MACE-MPA-0 (machine-learned potential) gives MoNb2Ta2C5 (space group R-3m) a unit cell volume (hexagonal axes, Z = 3) of 334.4 Å³.

r2SCAN predicts that Rh2NiCeB (space group P4mm) has a unit cell volume (5 atoms) of 71.05 Å³.

PBE gives Au2Cs2Br5F (space group Fmm2) a unit cell volume (40 atoms) of 1428 Å³ and a volume per atom of 35.71 Å³.

r2SCAN gives RuMgLa2O6 (space group P2_1/c) a unit cell volume of 247.0 Å³, a number of atoms in the cell of 20 and a volume per atom of 12.35 Å³.

r²SCAN+rVV10 predicts that NaLiAl3SbTe4 (space group Amm2) has a unit cell volume (Z = 2) of 601.0 Å³.

r2SCAN gives Ni4Nb3 (space group I4/mmm) a unit cell volume of 192.8 Å³ and a number of atoms in the cell of 14.

r²SCAN+D4 gives K2EuSiSe5 (space group P21/c) a unit cell volume of 1013 Å³ and a number of formula units Z of 4.

r2SCAN gives Sc2CSb (space group R-3m) a unit cell volume (hexagonal axes) of 216.8 Å³ and a number of formula units Z of 3.

r2SCAN gives Na4Si23 (space group Pm-3n) a unit cell volume (54 atoms) of 1061 Å³.

PBE gives Mn4CsF12 (space group R3) a unit cell volume (hexagonal axes, 51 atoms) of 902.2 Å³.

r²SCAN+rVV10 predicts that In2ZnSe4 (space group Fd-3m) has a unit cell volume (56 atoms) of 1375 Å³.

r2SCAN predicts that V2AuPdS4 (space group P-3m1) has a unit cell volume of 132.1 Å³, a number of atoms in the cell of 8 and a volume per atom of 16.51 Å³.

PBEsol gives NiCo5B2 (space group C2) a unit cell volume (Z = 4) of 285.8 Å³.

PET-OMAD-S (machine-learned potential) predicts that β-Ti4Bi2O11 has a unit cell volume of 410.4 Å³ and a number of formula units Z of 2.

MACE-MPA-0 (machine-learned potential) predicts that AlTi2N (space group R3m) has a unit cell volume (hexagonal axes, 12 atoms) of 158.1 Å³ and a volume per atom of 13.17 Å³.

optB88-vdW predicts that CdI2 (space group R-3m) has a unit cell volume (hexagonal axes, Z = 3) of 330.2 Å³.

PBEsol gives Al4Pt2MoTi (space group Pmm2) a unit cell volume (8 atoms) of 121.5 Å³.

r2SCAN gives Hf2GeN4 (space group R-3) a unit cell volume (hexagonal axes, 126 atoms) of 1808 Å³.

HSE06 gives BiMn2 (space group P4/nmm) (remark: not the ground state; doubtful) a unit cell volume (6 atoms) of 133.6 Å³ and a volume per atom of 22.27 Å³.

PET-OMAD-S (machine-learned potential) gives Ti3CN2 (space group Immm) a unit cell volume of 113.5 Å³ and a number of formula units Z of 2.

r2SCAN predicts that Zn4Se2TeS (space group Amm2) has a unit cell volume of 373.4 Å³, a number of formula units Z of 2 and a volume per atom of 23.34 Å³.

r2SCAN gives Ir3Ba2O8 (space group C2/m) a unit cell volume (Z = 2) of 393.4 Å³ and a volume per atom of 15.13 Å³.

HSE06 gives ordered YSn0.5Ge0.5 (space group Pm) a unit cell volume (4 atoms) of 100.1 Å³.

r2SCAN predicts that V5Pt (space group C2/m) has a unit cell volume of 162.2 Å³ and a number of atoms in the cell of 12.

PBE gives TiZrBa2O6 (space group Pmm2) a unit cell volume (10 atoms) of 142.8 Å³ and a volume per atom of 14.28 Å³.

PET-OMAD-S (machine-learned potential) gives monoclinic Cu2GeS3 a unit cell volume of 429.7 Å³, a number of atoms in the cell of 24 and a volume per atom of 17.90 Å³.

r²SCAN+rVV10 gives HfK2Cl6 (space group I4/m) a unit cell volume of 484.9 Å³ and a number of atoms in the cell of 18.

r²SCAN+rVV10 gives CuLuO2 (space group R-3m) a unit cell volume (hexagonal axes) of 171.9 Å³ and a number of atoms in the cell of 12.

Stillinger-Weber (force field) gives HgCd5STe5 (space group Cm) a unit cell volume of 774.4 Å³ and a number of atoms in the cell of 24.

r2SCAN gives TaScN2 (space group P6_3/mmc) a unit cell volume of 85.68 Å³ and a number of formula units Z of 2.

PET-OMat-S (machine-learned potential) predicts that Sc4Pd2Ag (space group R-3m) has a unit cell volume (hexagonal axes, 21 atoms) of 433.9 Å³ and a volume per atom of 20.66 Å³.

PET-MAD-S 1.6 (machine-learned potential) predicts that Al2TaTi3N2 (space group P-3m1) has a unit cell volume of 213.1 Å³ and a number of formula units Z of 2.